First-principles data

We ran HSE06 on antisite Te on the Hg sublattice (TeHg) in ordered Mg0.25Hg0.75Te (P-43m, #215) and found that its (2+/1+) defect level above the top of the valence band is 0.28 eV, its (2+/1+) defect level below the bottom of the conduction band is 0.49 eV, its (1+/0) defect level above the top of the valence band is 0.34 eV and its (1+/0) defect level below the bottom of the conduction band is 0.43 eV.

We ran r²SCAN+D4 on AlTa9Se19 (Cm) and found that its D_calc is 5.79 g/cm3, its decomposition energy (negative if stable) is 118 meV per atom and its density of states at the Fermi level is 0.32 per eV per atom.